Simulation summary

The (001) surface of SmCo2In (Pmma) (ending in In over Sm) was studied in r2SCAN, where its outer atoms move out from slab middle (In) equals -0.07 Å.
Within r2SCAN+rVV10 with HSE06 band edges, the hexagonal TaB₂ (0001)/hexagonal AlN (0001)B contact, coincidence cell 2 (remark: this method failed a lab check: a barrier's change between two metals on one substrate) is found to have an electron barrier of 2.93 eV and a hole barrier of 2.71 eV.
Within HSE06, Na₃Nd₂TbS₆ (sodium neodymium terbium sulfide) (No. 12) (remark: 4f levels left out) is found to have a theoretical band gap of 3.1 eV.
Within r2SCAN+rVV10, Rb₂Y₂TeSe₃ (No. 156) is found to have a hole mass (in the ab plane) of 0.48 m_e.
In the lab, NiPdF6 (R-3) shows a Curie temperature of 6 K. Within HSE06 fit to orders, Monte Carlo, NiPdF₆ (nickel palladium fluoride) (No. 148) is found to have a Curie temperature by the fit to orders in HSE06 of 8 K.
Within r2SCAN with HSE06 band edges, an Ir monovacancy in iridium diphosphide (IrP₂) (No. 14) (remark: further charges may be stable) is found to have a zero phonon line (hole capture at charge -1) of 0.86 eV, a relaxation energy (hole capture at charge -1) of 0.13 eV, a mean phonon energy (hole capture at charge -1) of 34 meV, a lower bound on the Huang Rhys factor (hole capture at charge -1) of 3.7, a classical barrier to nonradiative capture (hole capture at charge -1) of 1.08 eV and an emission peak if radiative (hole capture at charge -1) of 0.74 eV.
C6HCl6N (Pbcm) was studied in r2SCAN+rVV10, where its electrons per atom (filled shells, Cl 3p) equals 5.0 and its band centre from the valence band top (filled shells, Cl 3p) equals -2.96 eV.
A Sn atom occupying an In lattice site next to an In monovacancy in CuAu-I ordered InGaAs₂ (chemically ordered alloy) was studied in HSE06 (remark: Sn_In–v_In can rearrange into a lower defect; shallow levels aren't counted), where its highest stable charge equals 0 e and its lowest stable charge equals -2 e.